We ran r2SCAN meta-GGA on Ga₂In₂P₃As [Cmm2] and found that its bulk elastic modulus is 73 GPa.
When Ni₇O₈ [Fm-3m] is calculated with r2SCAN meta-GGA, the bulk elastic modulus is 194 GPa.
When Mg₂Al₂Te₂SeS₂ [P-3m1] is calculated with r²SCAN+rVV10, the bulk elastic modulus is 36 GPa.
We ran r2SCAN meta-GGA on Mn₂Pt₃Cu [Pmmm] and found that its bulk elastic modulus is 190 GPa.
When ZrPdGe₂ [P4/nmm] is calculated with DFT (PBEsol), the bulk elastic modulus is 132 GPa.
We ran r2SCAN meta-GGA on TiVAs₂ [P-3m1] and found that its bulk elastic modulus is 107 GPa.
We ran r2SCAN meta-GGA on Sr₃Si₄ [P4₂/mnm] and found that its bulk elastic modulus is 41 GPa.
When AgCu2O4 [P21] is calculated with r2SCAN meta-GGA, the bulk elastic modulus is 98 GPa.
When Sc2V2O7 [P-1] is calculated with r²SCAN+U, the bulk elastic modulus is 152 GPa.
We ran DFT (PBEsol) on HfAgZn2 [Fm-3m] (on the lattice of LaAgZn2) and found that its bulk elastic modulus is 33 GPa.
We ran r²SCAN+U on Ni₂FeRhO₆ [R3] and found that its bulk elastic modulus is 201 GPa.
When YAB (yttrium aluminium borate) [R32] is calculated with revTPSS, the bulk elastic modulus is 194 GPa.
When Au₂AgSn [P4/mmm] is calculated with DFT (PBEsol), the bulk elastic modulus is 116 GPa.
We ran r²SCAN+rVV10 on SrZn2Sb2 [P-3m1] and found that its bulk elastic modulus is 50 GPa.
We ran r²SCAN+rVV10 on Tl₃I₂Br [Immm] and found that its bulk elastic modulus is 19 GPa.
When Cs₂PbO₃ [Cmcm] is calculated with r²SCAN+rVV10, the bulk elastic modulus is 46 GPa.
When PdSbF₆ [Fm-3m] is calculated with DFT (PBEsol), the bulk elastic modulus is 67 GPa.
We ran r2SCAN meta-GGA on ScZr₃Zn₈ [R3m] and found that its bulk elastic modulus is 107 GPa.
Experimentally, SnTe (Fm-3m) has a bulk modulus of 45.7 GPa (cubic, single crystal, 80 K, from single-crystal elastic constants). We ran r²SCAN+D4 on rock salt stannous telluride and found that its bulk elastic modulus is 46 GPa.
When Mg2Pb4I11Br [Pm] is calculated with rVV10, the bulk elastic modulus is 17 GPa.
When K₃DyAs₂S₈ [C2/c] is calculated with r²SCAN+rVV10, the bulk elastic modulus is 20 GPa.
We ran r2SCAN meta-GGA on Nd₃TaO₇ [C222₁] and found that its bulk elastic modulus is 139 GPa.
We ran r2SCAN meta-GGA on TaFe₃Ir₄Sb₄ [P-43m] and found that its bulk elastic modulus is 160 GPa.
When BaNi₂F₆ [P-31m] is calculated with r²SCAN+U, the bulk elastic modulus is 72 GPa.
When Eu6TeO12 [R-3] is calculated with r2SCAN meta-GGA, the bulk elastic modulus is 139 GPa.
When Cu₃Hg₂In₃Te₈ [P-4] is calculated with r²SCAN+rVV10, the bulk elastic modulus is 50 GPa.
We ran PET-OMat-S (machine-learned potential) on NaPbSb [P4/nmm] and found that its bulk elastic modulus is 21 GPa.
When La3AgSiS7 [P63] is calculated with r2SCAN meta-GGA, the bulk elastic modulus is 66 GPa.
When Ca₂PdGa₃ [Cm] is calculated with r2SCAN meta-GGA, the bulk elastic modulus is 64 GPa.
When MoMnNi2P4 [Pmm2] is calculated with r2SCAN meta-GGA, the bulk elastic modulus is 164 GPa.
When BaAu₂Si [Pmmn] is calculated with DFT (PBEsol), the bulk elastic modulus is 51 GPa.
We ran r²SCAN+D3(BJ) on YHBrI [P-3m1] and found that its bulk elastic modulus is 27 GPa.